Calculated properties

[DFT (r2SCAN)] orthorhombic Sn₂Pb₂SeSTe₂ (Pmm2) (remark: doubtful: the cell and its end members may not have kept one structure): alloy formation enthalpy from the Pmm2 parent compounds PbSnSeTe and PbSnSTe = 2.945 meV per atom